First-principles data

With SevenNet-0 (machine-learned potential), we obtain for Cu2CdTiSTe3 in Cm a lowest optical phonon at the zone centre (negative if imaginary) of 34.29 cm⁻¹.